[r²SCAN+U] Mg8Co3Mn3O16 in C2/m: unit cell volume = 600.6 Å³, number of formula units Z = 2
[HSE06] Ir2MnGa in P4/mmm: unit cell volume = 56.19 Å³, number of atoms in the cell = 4
[r2SCAN] Cu2MgSiTe4 in I-42m: unit cell volume = 444.6 Å³, number of atoms in the cell = 16, volume per atom = 27.79 Å³
[PW91] delta′-niobium nitride in P63/mmc: unit cell volume = 42.92 Å³, number of formula units Z = 2